Simulation summary

compound	symmetry	case	method	result
La2ScAlS6	P21/c	absolute temperature 300 K	DFT-r2SCAN	cubic anharmonicity of the forces at classical thermal amplitudes as a percentage of the harmonic term 18; 4ph percentage of the scattering rate of heat-carrying modes 6; percentage of κ_lat carried by phonon coherences 16
Na2SrMg(PO4)2	C2/c	absolute temperature 300 K	DFT-r2SCAN	cubic anharmonicity of the forces at classical thermal amplitudes as a percentage of the harmonic term 14; percentage of κ_lat carried by phonon coherences 32